Computed values

We ran DFT (r2SCAN) on CaNiRhGe2 (#119) and found that its plasma frequency is 4.30 eV, its √⟨v_F²⟩ is 4.72 ×10⁵ m/s, its product of resistivity and mean free path is 13.6 ×10⁻¹⁶ Ω m², its lowest plasma frequency ωp is 4.19 eV, its maximum plasma frequency is 4.51 eV and its best-axis ρλ is 13.3 ×10⁻¹⁶ Ω m². When TaRuBe (P-62m) is calculated with DFT (r2SCAN), the plasma frequency is 2.58 eV, the √⟨v_F²⟩ is 4.13 ×10⁵ m/s, the product of resistivity and mean free path is 31.5 ×10⁻¹⁶ Ω m², the lowest plasma frequency ωp is 2.19 eV, the maximum plasma frequency is 3.23 eV and the best-axis ρλ is 21.2 ×10⁻¹⁶ Ω m². When neptunium dodecaboride (#225) is calculated with DFT (r2SCAN), the plasma frequency is 3.91 eV, the √⟨v_F²⟩ is 3.99 ×10⁵ m/s, the product of resistivity and mean free path is 16.7 ×10⁻¹⁶ Ω m² and the transport spin polarization is -60 %. When BaAsTeO6 (#149) is calculated with DFT (r2SCAN), the plasma frequency is 1.20 eV, the √⟨v_F²⟩ is 1.54 ×10⁵ m/s, the product of resistivity and mean free path is 65.9 ×10⁻¹⁶ Ω m², the lowest plasma frequency ωp is 0.40 eV, the maximum plasma frequency is 1.45 eV and the best-axis ρλ is 46.0 ×10⁻¹⁶ Ω m².